| Compound | Symmetry | Theory | Absolute value of the nuclear quadrupole coupling constant of hafnium [MHz] | Highest pure quadrupole resonance frequency of hafnium [MHz] |
|---|---|---|---|---|
| BaHfCl6 (barium hafnium chloride) | C2/c | r2SCAN+rVV10 | 724 | 154 |